{"formula": "Mn₂TaV", "sg": "P4/mmm, tetragonal", "xc": "r2SCAN", "shear modulus of elasticity [GPa]": 125, "tensile modulus [GPa]": 322, "negative ratio of transverse to axial strain": 0.29, "crystal density [g cm⁻³]": 11, "K [GPa]": 253, "universal anisotropic index": 0.62}
{"formula": "K₂O₇P₂Zn", "sg": "P4₂/mnm, tetragonal", "xc": "r2SCAN", "shear modulus of elasticity [GPa]": 28.5, "tensile modulus [GPa]": 72.4, "negative ratio of transverse to axial strain": 0.27, "crystal density [g cm⁻³]": 3.02, "K [GPa]": 51.0, "universal anisotropic index": 0.28}
{"formula": "Sr4Pt3Au", "sg": "Pmm2", "xc": "r2SCAN", "shear modulus of elasticity [GPa]": 24.7, "tensile modulus [GPa]": 64.4, "negative ratio of transverse to axial strain": 0.30, "crystal density [g cm⁻³]": 8.70, "K [GPa]": 53.3, "universal anisotropic index": 0.29}
{"formula": "La2SeF4", "sg": "R-3m", "xc": "r2SCAN", "shear modulus of elasticity [GPa]": 44.4, "tensile modulus [GPa]": 116, "negative ratio of transverse to axial strain": 0.31, "crystal density [g cm⁻³]": 6.10, "K [GPa]": 97.9, "universal anisotropic index": 0.55}
{"formula": "Nb₂S₄Se₂W", "sg": "Cm, monoclinic", "xc": "r2SCAN+rVV10", "shear modulus of elasticity [GPa]": 30.7, "tensile modulus [GPa]": 77.1, "negative ratio of transverse to axial strain": 0.26, "crystal density [g cm⁻³]": 6.05, "K [GPa]": 39.9, "universal anisotropic index": 6.3}
{"formula": "Rb2ThSi3O9", "sg": "P63/m", "xc": "r2SCAN", "shear modulus of elasticity [GPa]": 30.2, "tensile modulus [GPa]": 76.6, "negative ratio of transverse to axial strain": 0.27, "crystal density [g cm⁻³]": 4.25, "K [GPa]": 54.6, "universal anisotropic index": 0.06}
{"formula": "GeInPd₆Sr₂", "sg": "C2/m, monoclinic", "xc": "r2SCAN", "shear modulus of elasticity [GPa]": 28.1, "tensile modulus [GPa]": 74.5, "negative ratio of transverse to axial strain": 0.33, "crystal density [g cm⁻³]": 7.62, "K [GPa]": 66.8, "universal anisotropic index": 0.62}
{"formula": "Sr2Fe2O5", "sg": "Ima2", "xc": "r2SCAN+U", "shear modulus of elasticity [GPa]": 57, "tensile modulus [GPa]": 149}
{"formula": "Co₂ScZr", "sg": "Fm3̄m, cubic", "xc": "r2SCAN", "shear modulus of elasticity [GPa]": 72.7, "tensile modulus [GPa]": 182, "negative ratio of transverse to axial strain": 0.25, "crystal density [g cm⁻³]": 6.60, "K [GPa]": 122, "universal anisotropic index": 0.02}
{"formula": "C₄H₁₄Cl₂NO₈Sm", "sg": "P2₁, monoclinic", "xc": "r2SCAN+rVV10", "shear modulus of elasticity [GPa]": 10.2, "tensile modulus [GPa]": 26.9, "negative ratio of transverse to axial strain": 0.32, "crystal density [g cm⁻³]": 2.33, "K [GPa]": 21.6, "universal anisotropic index": 1.2}
{"formula": "Rb₂CuCr₄O₁₄·2H₂O", "sg": "P1̄, triclinic", "xc": "r2SCAN", "shear modulus of elasticity [GPa]": 8.8, "tensile modulus [GPa]": 22.9, "negative ratio of transverse to axial strain": 0.29, "crystal density [g cm⁻³]": 3.07, "K [GPa]": 15.9, "universal anisotropic index": 2.2}
{"formula": "Ni₄P₄V₅", "sg": "I4/m, tetragonal", "xc": "r2SCAN", "shear modulus of elasticity [GPa]": 116, "tensile modulus [GPa]": 297, "negative ratio of transverse to axial strain": 0.28, "crystal density [g cm⁻³]": 6.74, "K [GPa]": 227, "universal anisotropic index": 0.05}
{"formula": "La₂LiO₆Re", "sg": "P2₁/c, monoclinic", "xc": "r2SCAN", "shear modulus of elasticity [GPa]": 51.1, "tensile modulus [GPa]": 132, "negative ratio of transverse to axial strain": 0.29, "crystal density [g cm⁻³]": 7.53, "K [GPa]": 102, "universal anisotropic index": 0.70}
{"formula": "Ag₄RhSc₅", "sg": "P4/mmm, tetragonal", "xc": "r2SCAN", "shear modulus of elasticity [GPa]": 31.8, "tensile modulus [GPa]": 86.0, "negative ratio of transverse to axial strain": 0.35, "crystal density [g cm⁻³]": 6.57, "K [GPa]": 98.2, "universal anisotropic index": 0.93}
{"formula": "Ba₂Hf₃S₈", "sg": "C2/m, monoclinic", "xc": "r2SCAN+rVV10", "shear modulus of elasticity [GPa]": 16.0, "tensile modulus [GPa]": 43.7, "negative ratio of transverse to axial strain": 0.37, "crystal density [g cm⁻³]": 5.07, "K [GPa]": 54.2, "universal anisotropic index": 4.7}
{"formula": "BiNaO₂", "sg": "C2/c, monoclinic", "xc": "r2SCAN", "shear modulus of elasticity [GPa]": 25, "tensile modulus [GPa]": 63}